Calculated properties

Crystal & Symmetry & Case & Functional & Remark & Result \\
\hline
RbSrSbS$_{4}$ & P2$_{1}$/m, No. 11 & - & r2SCAN+rVV10 & - & shortest Sb–S bond length 2.32 Å; shortest Sr–S bond length 3.04 Å; shortest Rb–S bond length 3.32 Å \\
Na$_{2}$AgPSe$_{4}$ & I-4, No. 82 & - & r2SCAN+SOC & - & SOC-induced valence-band spin splitting 9 meV; VB spin-splitting coefficient α 0.25 eV Å; conduction-electron spin splitting 3 meV; linear spin-splitting coefficient of the conduction band 0.08 eV Å \\
CdI2-type VI$_{2}$ & P-3m1, No. 164 & - & GW (G0W0 from r2SCAN) & - & computed E$_{gap}$ 3.24 eV \\
LiSbS$_{2}$ & P-3m1, No. 164 & - & HSE06 with spin-orbit coupling & - & offset of the lowest direct bandgap above the fundamental bandgap (HSE06 hybrid functional with spin–orbit interaction) 0.10 eV; spin–orbit lowering of the HSE06 gap E$_{g}$ 0.09 eV \\
Ag$_{2}$InAlO$_{4}$ & P-3m1, No. 164 & O-site F, site 2d at 1/3 2/3 0.09, in equilibrium with the phases into which the crystal would decompose & r2SCAN with HSE06 band edges & - & defect formation energy with E$_{F}$ halfway between the VBM and CBM 0.91 eV \\
Zn$_{2}$Mn$_{2}$Nb$_{2}$O$_{9}$ & P-3c1, No. 165 & - & r2SCAN+U & - & bulk modulus B 150 GPa \\
glassy Zr$_{26.1}$Lu$_{5.6}$Y$_{3.1}$O$_{65.2}$ & - & - & r2SCAN & a learned potential made the glass & zero-frequency dielectric constant 23.344 \\
Y$_{4}$Al$_{3}$Sn & Pmm2, No. 25 & - & r2SCAN & - & net magnetic moment μ 0.15 μB/atom \\
Pt$_{4}$Pd$_{6}$LiNi & I4/mmm, No. 139 & - & r2SCAN+rVV10 & - & near-Fermi-level density of states (DOS, window half-width ≈ 0.4 eV) 1.067 states/eV per atom; spin polarization around the Fermi energy -25.40 %; highest spin moment of any atom 1.126 Bohr magnetons \\
Cd$_{2}$OS & Cmc2$_{1}$, No. 36 & - & r2SCAN+SOC & The undoped crystal's own electrons and holes change the coefficient by 10 μV/K or more up to 10¹⁸ per cm³ at 600 K and up to 10¹⁹ at 900 K, and the second set's often at heavier doping and lower temperature too. Those values, of which some even have their sign reversed, hang on the gap, and on giving electrons and holes the same relaxation time. r2SCAN usually makes a gap too narrow. HSE06 gives these bands a gap of 1.06 eV & undoped electrical conductivity over relaxation time along the a axis at room temperature 0.00033 ×10¹⁸ per Ω m s; undoped electrical conductivity over relaxation time along the a axis at 600 K 0.089 ×10¹⁸ per Ω m s; undoped electrical conductivity over relaxation time along the a axis at 900 K 0.68 ×10¹⁸ per Ω m s; conductivity-to-relaxation-time ratio (undoped, b direction, 300 K) 0.00023 ×10¹⁸ per Ω m s; conductivity-to-relaxation-time ratio (undoped, b direction, 600 K) 0.062 ×10¹⁸ per Ω m s; conductivity-to-relaxation-time ratio (undoped, b direction, 900 K) 0.48 ×10¹⁸ per Ω m s \\
W(110) on MgCO3(10−14) (calcite structure) & - & - & r2SCAN+rVV10 with HSE06 band edges & - & n-type Schottky barrier 2.33 eV \\
LiMgCrF$_{6}$ & P-31c, No. 163 & - & r2SCAN+U & - & mean atomic volume 10.3 Å³/atom \\